Simulation summary

Crystal	Space group	Case	Theory	Remark	Result	experiment
Ti5VC4	C2/m	(100) slab	r²SCAN	-	work function 3.5 eV	-
HfAuSi	C2/m	-	r²SCAN	-	field gradient Vzz (Hf) -10.2 ×10²¹ V/m²; quadrupole coupling size (Hf) 835 MHz; highest NQR line (Hf) 178 MHz; field gradient Vzz (Si) 2.65 ×10²¹ V/m²; field gradient's asymmetry (Si) 0.35	-
YFe2B2	I4/mmm	-	r²SCAN	-	elastic constant (C11) 250 GPa; elastic constant (C12) 191 GPa; elastic constant (C13) 73.2 GPa; elastic constant (C33) 174 GPa; elastic constant (C44) 117 GPa; elastic constant (C66) 169 GPa	-
CaNiAs	P63/mmc	-	r²SCAN	-	states at the Fermi level per eV per atom of its element (Ca 3d) 0.22; states at the Fermi level per eV per atom of its element (Ni 3d) 1.01; states at the Fermi level per eV per atom of its element (As 4s) 0.017; states at the Fermi level per eV per atom of its element (As 4p) 0.52	-
TiWNiSi3	Amm2	-	HSE	-	theoretical band gap 0.0 eV	-
HfCr2	Fd-3m	(100) slab, a half-occupied layer of Cr termination above Hf	r²SCAN	-	work function 4.0 eV	-
RbPbCoCl5	C2/c	-	r2SCAN+U+rVV10	-	volume 31 Å³ per atom	-
La3InTe5	Cmcm	-	r2SCAN+rVV10	-	magnetic moment 0.0 μB per atom	-
Cs3Eu2I2Br5	I4/mmm	-	r2SCAN+rVV10	-	site moments (Eu) 6.87 μB	-
β-CoAl	-	-	rVV10	-	lattice constant a 2.860 Å	a = 2.864 Å (β, CsCl type)
Na2SnGeO5	P4/nmm	-	HSE	-	theoretical least direct gap 3.74 eV; theoretical band gap with spin-orbit coupling 3.73 eV; theoretical least direct gap with spin-orbit coupling 3.73 eV	-
KFe(SO5)(SO4)	P21/m	-	HSE	-	theoretical band gap 2.8 eV	-
CaGa3	P63/mmc	-	r²SCAN	-	absorption of a small sphere in water (400 to 700 nm) 13 μm²/μm³; absorption of a small sphere in water (700 to 1350 nm) 4.3 μm²/μm³	-
LaZr3F15	R3m	holes	r2SCAN + spin-orbit coupling	The holes are so heavy that they may hop rather than move in bands, which the calculation assumes	Seebeck coefficient at 600 K (doping 1e+18 per cm³) 813 μV/K; Seebeck coefficient at 600 K (doping 1e+19 per cm³) 615 μV/K; Seebeck coefficient at 600 K (doping 1e+20 per cm³) 416 μV/K; Seebeck coefficient at 600 K (doping 1e+21 per cm³) 218 μV/K	-
KCu4AsS4	P21	Vac_As center	r2SCAN with HSE06 band edges	further charges may be stable	unpaired electrons (charge +1) 0.00; unpaired electrons (charge -2) 1; unpaired electrons (charge -3) 0.00	-
ordered Hf0.5Zr0.5Ge	R-3m	-	r²SCAN	-	interband ε2 (3 eV) 15; interband ε2 (5 eV) 11	-
CePd2Ge2	I4/mmm	-	r²SCAN	-	absorption of a small sphere in water (400 to 700 nm) 24 μm²/μm³; absorption of a small sphere in water (700 to 1350 nm) 6.1 μm²/μm³	-
Ti5Si3	P63/mcm	-	r2SCANh	-	lattice constant a 7.424 Å; lattice constant c 5.097 Å	a = 7.465, c = 5.162 Å (Mn5Si3 type (D8_8), exact alloy composition not known)
UReB3	P63/mmc	-	r²SCAN	-	magnetic moment 0.0 μB per atom	-
ordered AlSb0.25As0.75	P-43m	Mg_Al center, under the most favorable growth conditions for the defect	r2SCAN+rVV10 with HSE06 band edges	further charges may be stable	formation energy with Fermi level in mid gap 0.75 eV	-
Sn3SeS5	P3m1	+1.5% biaxial strain parallel to (0001)	r2SCAN+D3(BJ)	-	energy relative to the unstrained cell 4.978 meV/atom; mean in-plane stress, positive in tension 2.206 GPa	-
Ca4Zn3Ge	R-3m	-	r²SCAN	-	mean Bader charge (Ca) 1.31 e; mean Bader charge (Zn) -1.11 e; mean Bader charge (Ge) -1.89 e	-
ZrCuCd	Cmcm	-	r²SCAN	the magnetic order is undecided	magnetic moment 0.0 μB per atom	-
chalcopyrite CuAlS2	I-42d	temperature: 300	r²SCAN	-	lattice thermal conductivity along c at 300 K by the Boltzmann equation in r2SCAN 6.94 W/(m K)	-
La3Sc2	R-3m	-	r²SCAN	-	bulk modulus 31 GPa	-
RbNaLiP	R3m	-	HSE	-	theoretical band gap 0.6 eV	-
Ca2Ge7O16	P-4b2	Sb_Ge center, Wyckoff position 8i (0.07, 0.19, 0.49), at the chemical potential limit that most favours the defect	r2SCAN with HSE06 band edges	further charges may be stable	formation energy with Fermi level in mid gap 0.31 eV	-
glassy germanium-antimony-tellurium (38 at.% Ge, 28 at.% Sb and 34 at.% Te)	-	-	r²SCAN	a learned potential made the glass	static dielectric constant 33.355	-
LaCu2Si2	I4/mmm	Vac_Cu^0 center, Cu-rich	r²SCAN	-	unrelaxed formation energy 1.41 eV; change of net moment 0.0 μB	-
TaRhPt2	P4/mmm	-	r²SCAN	-	permittivity at 633 nm (ε1) 27; permittivity at 633 nm (ε2) 34	-
WSeS	P-3m1	electrons	r2SCAN + spin-orbit coupling	The undoped crystal's own electrons and holes change the coefficient by 10 μV/K or more up to 10¹⁸ per cm³ at 900 K, and the second set's often at heavier doping and lower temperature too. Those values hang on the gap, and on giving electrons and holes the same relaxation time. r2SCAN usually makes a gap too narrow. HSE06 gives these bands a gap of 1.33 eV	Seebeck coefficient at 600 K (doping 1e+18 per cm³) -671 μV/K; Seebeck coefficient at 600 K (doping 1e+19 per cm³) -474 μV/K; Seebeck coefficient at 600 K (doping 1e+20 per cm³) -280 μV/K; Seebeck coefficient at 600 K (doping 1e+21 per cm³) -119 μV/K	-
TiCu3S4	P-43m	-	LDA	doubtful: the average over energy may be far from the value at the Fermi level itself, and can even change the other way	density of states within about 0.2 eV of the Fermi level 0.922 states/eV per atom	-